First-principles data

Calculations on HfNi4Pt (F-43m, No. 216) with r²SCAN yield a magnetic moment of 1.27 μB/formula unit.
Calculations on filled skutterudite SmFe4P12 with r²SCAN (remark: 4f moments left out) yield a magnetic moment of 0.00 μB per formula unit.
With r²SCAN+rVV10, we obtain for Rb2GdScO4 (Pbcn, No. 60) a net moment of 0.00 μB/formula unit.
Calculations on Ba2Mg(NH2)6 (R-3, No. 148) with r²SCAN yield a net moment per formula unit of 0.00 μB.
Calculations on FeZnPb2O6 (R3, No. 146) with HSE (remark: other calculations of this phase find no net moment) yield a total magnetic moment of 4.03 μB/formula unit.
With r²SCAN, we obtain for BaZnO2 (P3121, No. 152) a net magnetisation of 0.00 μB per formula unit.
With GGA-PBE, we obtain for BaAuIn (P-62m, No. 189) a magnetic moment of 0.00 μB/formula unit.
With r²SCAN+rVV10, we obtain for Cu12Cd6Sn5MoTe17Se6Br (P1, No. 1) (remark: the magnetic order is undecided) a total magnetic moment of 2.99 μB/formula unit.
Calculations on Ca2Zn5Ge (Cmcm, No. 63) with r²SCAN+rVV10 yield a magnetic moment per formula unit of 0.00 μB.
Calculations on Zr2VCr2Al (Cmcm, No. 63) with r²SCAN yield a M_tot per f.u. of 0.52 Bohr magnetons.
Calculations on Mg2CdZnS4 (I-42m, No. 121) with r²SCAN+rVV10 yield a net magnetisation of 0.00 μB per formula unit.
With r²SCAN+U, we obtain for BaMn2F6 (C2/m, No. 12) a M_tot per f.u. of 0.00 Bohr magnetons.
With HSE, we obtain for GaAlN2 (R3m, No. 160) a total spin moment of 0.00 μB/formula unit.
Calculations on Ni2V4O9 (Cc, No. 9) with HSE yield a net magnetic moment of 2.00 μB/formula unit.
With HSE12s, we obtain for FeIr6Cu (P4/mmm, No. 123) (remark: another spin order may be lower) a net magnetisation of 6.92 μB per formula unit.
Calculations on Ag6CuVF12 (R-3) with PBE+U yield a net magnetisation of 0.00 μB per formula unit.
Calculations on cubic HfV2O7 (Pa-3, No. 205) with HSE yield a total spin moment per formula unit of 0.00 μB.
Calculations on Cs2BeTiO4 (F-43m, No. 216) with r²SCAN yield a total spin moment of 0.00 μB per formula unit.
With r²SCAN, we obtain for PbCu3O6 (Cmmm, No. 65) a total magnetic moment of 0.00 μB per formula unit.
Calculations on Pb2FeF6 (Cmce, No. 64) with r²SCAN+U yield a total spin moment per formula unit of 0.00 μB.
Calculations on Bi2CoPtO8 (Cmmm) with r²SCAN+U yield a net moment per formula unit of 0.00 μB.
Calculations on Sc2TiN3 (I4/mmm) with r²SCAN yield a net moment of 0.00 μB/formula unit.
With r²SCAN, we obtain for EuCuSF (P4/nmm) a total spin moment per formula unit of 7.0 μB.
With r²SCAN, we obtain for K4NiO4 (I-4, No. 82) a magnetic moment of 0.00 μB/formula unit.